{"formula": "Fe₇Co", "sg": "Im-3m", "case": "(100) face, slab: large", "xc": "RPBE", "adsorption energy of C by RPBE [eV]": 0.80, "adsorption energy of O by RPBE [eV]": -0.73, "adsorption energy of C less that of O by RPBE [eV]": 1.535}